Calculated properties

RaPb$_{4}$Se$_{5}$ in Immm was studied in r2SCAN shifted to the HSE06 gap with spin–orbit coupling, where its long-wavelength index of refraction equals 3.81, its electronic contribution to the dielectric constant equals 14.5, its 589 nm refractive index equals 4.73, its static electronic birefringence equals 0.181, its birefringence value (Δn) at λ = 589 nm equals 0.205 and its direct absorption edge (α = 1 μm⁻¹) equals 0.95 eV. Within r2SCAN shifted to the HSE06 gap, Rb$_{2}$NaBO$_{3}$ in C2 is found to have a long-wavelength index of refraction of 1.59, an electronic contribution to the dielectric constant of 2.51, a 589 nm refractive index of 1.60, a static electronic birefringence of 0.038, a birefringence value (Δn) at λ = 589 nm of 0.042 and an Abbe's number of 49. Within r²SCAN, Pt on Si(110) is found to have an interfacial energy of -4.36 J/m2. The (110) surface of CrRh4 in I4/m (12.6 Å film) was studied in r²SCAN (remark: doubtful), where its electronic DOS in a window of about ±0.2 eV centered on the Fermi energy equals 1.105 states/eV per atom, its spin polarization near the Fermi level equals 24.64 % and its largest single-site spin moment (m$_{max}$) equals 2.926 Bohr magnetons. NiPS$_{4}$ in P$\bar{1}$ was studied in r2SCAN+rVV10, where its electron DOS mass m$_{de}$ equals 4.4 mₑ, its effective density of states for electrons at T = 300 K equals 2.3e+20 per cm³, its ΔE to next CB (same spin) equals 0.01 eV, its hole effective mass equals 3.6 mₑ, its valence band DOS mass equals 4.7 mₑ and its valence band effective density of states N$_{v}$ at 300 K equals 2.5e+20 per cm³. Within r²SCAN, Co$_{2}$Ni$_{5}$Cu$_{2}$ in C2/m is found to have a local magnetic moment on Co of 2.02 Bohr magnetons. Pd$_{5}$SnSb in P4/mmm was studied in r²SCAN, where its mean imaginary part of the interband dielectric function from 800 to 2500 nm equals 44. Rb$_{2}$NiHCl$_{6}$ in C2/m was studied in r2SCAN+U+rVV10, where its formation enthalpy equals -1.3 eV per atom. Diffusion of interstitial Li in Al$_{2}$O$_{3}$ (corundum, charge state +1) was studied in RPA+ on HSE06's orbitals (remark: this method missed its lab check), where its migration energy within the (0 0 1) plane equals 2.70 eV. Within r2SCAN+rVV10, Sr$_{3}$As$_{2}$ in Pnma (absolute temperature 600 K) is found to have a lattice thermal conductivity of 0.86 W/m-K, a κ$_{L}$ (isotopically pure) of 0.86 W/m-K, a polycrystalline lattice thermal conductivity (100 nm grain size) of 0.78 W/m-K, a lattice heat diffusivity of 0.66 mm²/s, a volumetric heat capacity at constant volume of 1.30 MJ/(m³ K) and a heat-capacity-weighted anharmonic linewidth (% of frequency) of 4.1. V_Ba in 2H-BaNiO3 (Δμ at the growth limit of lowest defect ΔH_f) was studied in r2SCAN with HSE06 band edges, where its formation energy with the Fermi level at midgap equals 3.52 eV. hexagonal Ti$_{6}$Sn$_{5}$ was studied in r²SCAN, where its Curie-Weiss temperature θ$_{CW}$ equals 83 K. Holes in Ca$_{2}$Pd$_{3}$Ge in R$\bar{3}$m was studied in r2SCAN with spin–orbit coupling (remark: The undoped crystal's own electrons and holes change the coefficient by 10 μV/K or more up to 10²¹ per cm³ at 300 K, up to 10²¹ at 600 K and up to 10²¹ at 900 K, and the second set's often at heavier doping and lower temperature too. Those values, of which some even have their sign reversed, hang on the overlap, and on giving electrons and holes the same relaxation time), where its S at carrier concentration 1e+18 cm⁻³ and T = 600 K equals -13 μV/K, its S at carrier concentration 1e+19 cm⁻³ and T = 600 K equals -13 μV/K, its S at carrier concentration 1e+20 cm⁻³ and T = 600 K equals -13 μV/K and its S at carrier concentration 1e+21 cm⁻³ and T = 600 K equals -10 μV/K. Ba$_{3}$GeO$_{5}$ in P4/ncc (absolute temperature 300 K) was studied in r²SCAN, where its cubic force at classical thermal amplitudes (% of harmonic) equals 17, its percent of heat-carrying phonon scattering due to four-phonon processes equals 19 and its percentage contribution of tunneling to thermal conductivity equals 35. Within r2SCAN+U, monazite CePO$_{4}$ is found to have a depth of the other spin channel's band edge below the valence band maximum of 2.43 eV and an E$_{CBM}$(opposite spin) − E$_{CBM}$ of 0.87 eV. TiMnCo$_{2}$Ir$_{2}$Ga$_{2}$ in P$\bar{4}$m2 was studied in r²SCAN, where its Ti 3d electron count per atom (filled states) equals 2.9, its normalized first moment of the occupied Ti 3d projected density of states about E$_{F}$ equals -2.73 eV, its Mn 3d electron count per atom (filled states) equals 5.6, its normalized first moment of the occupied Mn 3d projected density of states about E$_{F}$ equals -2.54 eV, its Co 3d electron count per atom (filled states) equals 7.9 and its normalized first moment of the occupied Co 3d projected density of states about E$_{F}$ equals -1.89 eV. MgAl2Te4 in I-4 was studied in r2SCAN+rVV10, where its mean Mg Bader volume equals 7.7 Å³, its mean Al Bader volume equals 8.5 Å³ and its mean Te Bader volume equals 50.2 Å³. Within HSE06, ScAuPtZn in F-43m is found to have a lowest zone-center optical phonon frequency (negative if imaginary) of 66.37 cm⁻¹. HfNb$_{3}$Co$_{8}$ in P3m1 was studied in r²SCAN, where its plasma energy ħω_p equals 2.36 eV, its RMS Fermi velocity equals 1.98 ×10⁵ m/s, its interconnect figure of merit ρλ equals 19.1 ×10⁻¹⁶ Ω m², its smallest principal plasma frequency equals 2.14 eV, its highest plasma frequency ω$_{p}$ in any direction equals 2.47 eV and its resistivity–mean free path product along the best axis equals 18.3 ×10⁻¹⁶ Ω m². Ba$_{4}$Sr$_{4}$Ca$_{3}$ in C2/m was studied in r²SCAN, where its formation enthalpy equals 0.0 eV per atom. cubic perovskite SrPdH$_{3}$ was studied in r²SCAN, where its electronic DOS at the Fermi energy equals 0.13 per eV per atom. Rb$_{3}$K$_{3}$CrCl$_{8}$ in C2/m was studied in HSE06, where its maximum absolute site-projected moment within Cr spheres equals 3.51 Bohr magnetons. GaAlTe$_{2}$ in P$\bar{6}$m2 was studied in r2SCAN+rVV10, where its Ga 4s electron count per atom (filled states) equals 1.2, its band center ε_4s − E$_{VBM}$ of occupied Ga states equals -7.01 eV, its Ga 4p electron count per atom (filled states) equals 1.9, its Al 3p electron count per atom (filled states) equals 1.9, its Te 5s electron count per atom (filled states) equals 1.7 and its band center ε_5s − E$_{VBM}$ of occupied Te states equals -11.57 eV. Holes in SrC2O4·H2O in P-1 was studied in r2SCAN with spin–orbit coupling (remark: The holes are so heavy that they may hop rather than move in bands, which the calculation assumes), where its peak thermoelectric power factor per relaxation time at 300 K equals 12 ×10¹⁰ W/(m K² s), its peak thermoelectric power factor per relaxation time at 600 K equals 14 ×10¹⁰ W/(m K² s) and its peak thermoelectric power factor per relaxation time at 900 K equals 14 ×10¹⁰ W/(m K² s).